scandium metaphosphate in Cc by DFT-r2SCAN => Psp 1.2 μC/cm2, upper-bound estimate of the polarization reversal barrier Eb 5.6 meV atom⁻¹, upper bound on the polar well depth 5.6 meV atom⁻¹, upper bound on the ideal switching field 89.7 MV/cm, energy of the nonpolar reference structure relative to the polar phase 5.6 meV atom⁻¹
AlCuIrMg3Y3 in P-6 by DFT-r2SCAN => Y 4d partial density of states at the Fermi level per eV per Y atom 1.33, Ir 5d partial density of states at the Fermi level per eV per Ir atom 0.28, Cu 3d partial density of states at the Fermi level per eV per Cu atom 0.082, Al 3p partial density of states at the Fermi level per eV per Al atom 0.66
BaVOF4 in Pca21 by r2SCAN+U => mean-field ordering temperature 105 K, Weiss constant θ 105 K, magnon bandwidth 102 meV, spin-wave stiffness constant D 7.9 meV Å², A_exch 0.03 pJ/m
VCoRu2 in P4/mmm by DFT-r2SCAN => n(V 3d) per atom summed over filled states 3.8, centroid of the occupied V 3d PDOS (EF = 0) -2.30 eV, n(Co 3d) per atom summed over filled states 7.7, centroid of the occupied Co 3d PDOS (EF = 0) -2.31 eV, n(Ru 4d) per atom summed over filled states 7.3, centroid of the occupied Ru 4d PDOS (EF = 0) -3.05 eV
ZnHg2O3 in Cc by MACE-MPA-0+D3(BJ) (machine-learned potential) => VRH shear modulus G 16.80 GPa, Hill Young's modulus EH 47.44 GPa, highest Γ-point phonon frequency of the simulation cell 505.3 cm-1, νH 0.412, speed of sound (longitudinal, polycrystalline) 3.522 km s⁻¹, transverse elastic wave velocity in the polycrystal 1.363 km s⁻¹
MnNiCs2S4 in Fddd by r2SCAN with spin–orbit coupling => Ni orbital magnetic moment (spin quantization axis along b) 0.072 μB, orbital magnetic moment of nickel with spins along c 0.069 μB
UBa2Na2O2S4 in P-1 by DFT-r2SCAN (remark: without LO-TO splitting) => highest optical phonon frequency at Γ 680 cm-1
WRu5, (10-10) film, about 8 Å thick ({11-20} on the underlying hexagonal axes), with Ir for the outermost Ru by DFT (LDA) => DOS near EF (about ±0.2 eV) 1.089 states/eV per atom
RhRb5SeO2 in P4/mmm by DFT-r2SCAN => total magnetic moment per atom 0.22 μB/atom
PtSrAs2O5 in Pmmn by DFT-r2SCAN => enthalpy of formation -1.64 eV/atom
Ta5Te2 in I4/mmm by r2SCAN+D3(BJ) => enthalpy of formation -0.21 eV/atom
Hg5At2 in C2/m by r2SCAN+rVV10 => electric field gradient (EFG) Vzz at astatine nuclei 107 ×10²¹ V/m², asymmetry parameter of the electric field gradient at At 0.25
V2B3/Ga2AsSb(001) Schottky contact by r2SCAN with HSE06 band edges (remark: this method failed its lab check) => Schottky barrier height for electrons 0.05 eV, Schottky barrier height for holes 0.36 eV
RuCoNbSc in F-43m by DFT-r2SCAN => L* value 79, CIELAB a* (+ red, − green) -2, b* (CIELAB color) -2, C*ab 3
LiGaSi2O6 in C2/c, N on O's site, site 8f at 0.11 0.42 0.14, in the growth that favours it most by r2SCAN with HSE06 band edges (remark: The perfect crystal gains by a distortion that a defect or a carrier set off in another calculation, so it is probably unstable at 0 K, and these numbers are for the undistorted form) => energy of defect formation with the Fermi level at the gap centre 1.99 eV
Sc3SiN2 in P63/mmc by DFT-r2SCAN => unscreened Drude plasma energy 3.60 eV, lowest of the three principal unscreened plasma energies 1.61 eV, position of the lowest plasmon resonance 13.95 eV, plasmonic quality factor −ε1/ε2 at 633 nm 0.16, solar absorptance of an opaque sample 48 %, fraction of daylight transmitted by a 10-nm-thick film 37 %
tetradymite (Bi2Te2S) in R-3m by vdW-DF-cx => enthalpy of formation -0.30 eV/atom
V6SiC4 in Cmcm by DFT-r2SCAN => V 3d partial density of states at the Fermi level per eV per V atom 0.84, Si 3p partial density of states at the Fermi level per eV per Si atom 0.10, C 2p partial density of states at the Fermi level per eV per C atom 0.085
InAuZr in P63/mmc by DFT (LDA) (remark: doubtful: it includes the strain energy of another functional's geometry) => enthalpy of formation -0.49 eV/atom
TiZr2Zn3N6 in C2/m by DFT-r2SCAN (remark: without LO-TO splitting) => highest optical phonon frequency at Γ 697 cm-1
Ru2In2O7 in Fd-3m by DFT-r2SCAN => E above hull 49 meV atom⁻¹, E_coh per atom 4.83 eV/atom, mass density 7.25 g/cm³
HgAg2SiSe2S2 in C2 by DFT-r2SCAN (remark: signs depend on the cell's orientation) => bare electronic contribution to r43 3.99 pm/V, bare electronic contribution to r32 4.07 pm/V, bare electronic contribution to r22 3.83 pm/V, bare electronic contribution to r52 1.90 pm/V, bare electronic contribution to r41 1.65 pm/V, bare electronic contribution to r63 1.82 pm/V
lithium hexafluoroaurate in R-3 by DFT-r2SCAN => electron effective mass in the ab plane 15 m_e, electron effective mass along c 5.7 m_e
C5H10N2O5 in C2/c by r2SCAN+rVV10 => m*_DOS (electrons) 6.8 m_e, CB effective density of states at 300 K 4.5e+20 cm^-3, energy separation between the two lowest conduction bands 0.05 eV, effective mass of a hole (m*h) 19 m_e, DOS effective mass m*_DOS (holes) 17 m_e, valence band effective density of states Nv at 300 K 1.8e+21 cm^-3